* InRh3Mg2 [Cmmm, No. 65]: HSE06 density of states within about 0.2 eV of the Fermi energy 0.314 states/eV per atom
* β-MnNi: r2SCAN+SOC density of states within about 0.2 eV of the Fermi energy 0.538 states/eV per atom, highest spin moment of any atom 3.854 μB, maximum absolute site-resolved orbital moment m_orb 0.047 μB